Simulation summary

According to PET-OMat-S (machine-learned potential), tetragonal Hf3TaC4 (space group I4/mmm) has a cell volume per atom of 12.1 Å³ per atom.